crystal  symmetry  functional  Raman scattering efficiency of the strongest peak in the 1800–2800 cm⁻¹ range [10⁻⁹ per cm and steradian]
CaRhH₇  Cm  r²SCAN  1022.7